First-principles data

According to r2SCAN meta-GGA, BaSr<sub>5</sub>O<sub>6</sub> (No. 12) has an energy above hull (E<sub>hull</sub>) of 16 meV atom⁻¹, a cohesive energy of the solid of 5.26 eV atom⁻¹ and a ρ of 5.20 g/cc.